Simulation summary

PBE0-1/3 gives trigonal SrSnSeO6 [P312, No. 149] a unit cell volume (9 atoms) of 121.1 Å³.

r2SCAN predicts that orthorhombic Lu2Ni2Sn [Immm, No. 71] has a volume of the conventional unit cell of 186.5 Å³ and a number of formula units Z of 2.